First-principles data

crystal, symmetry, theory, result
Ca11(CN2)2N6, P42/mnm, r²SCAN, average vibrational frequency of the calcium atoms 212 cm-1; average vibrational frequency of the carbon atoms 838 cm-1; average vibrational frequency of the nitrogen atoms 429 cm-1
Sr7H12Br2, P-6, r²SCAN, average vibrational frequency of the strontium atoms 118 cm-1; average vibrational frequency of the hydrogen atoms 806 cm-1; average vibrational frequency of the bromine atoms 103 cm-1
MnPF, P-1, r²SCAN, average phonon wavenumber 231 cm-1; Debye temperature from the first moment of the phonon density of states 442 K; largest frequency gap in the phonon band structure 33 cm-1; ZPVE 42.9 meV per atom; heat capacity per unit mass at constant volume and 298 K 0.635 J/(g K)
MgRuF6, R-3, r²SCAN, average vibrational frequency of the magnesium atoms 327 cm-1; average vibrational frequency of the ruthenium atoms 279 cm-1; average vibrational frequency of the fluorine atoms 312 cm-1
CdGe2O5, P-1, r²SCAN, average vibrational frequency of the cadmium atoms 123 cm-1; average vibrational frequency of the germanium atoms 291 cm-1; average vibrational frequency of the oxygen atoms 480 cm-1
BaLa2PdO5, P4/mbm, r²SCAN, average vibrational frequency of the barium atoms 82 cm-1; average vibrational frequency of the lanthanum atoms 141 cm-1; average vibrational frequency of the palladium atoms 204 cm-1; average vibrational frequency of the oxygen atoms 348 cm-1
YP3O9, C2221, r²SCAN, average vibrational frequency of the yttrium atoms 177 cm-1; average vibrational frequency of the phosphorus atoms 649 cm-1; average vibrational frequency of the oxygen atoms 529 cm-1
AgAuTeS3, P21/m, r²SCAN, average vibrational frequency of the silver atoms 72 cm-1; average vibrational frequency of the gold atoms 110 cm-1; average vibrational frequency of the tellurium atoms 115 cm-1; average vibrational frequency of the sulfur atoms 249 cm-1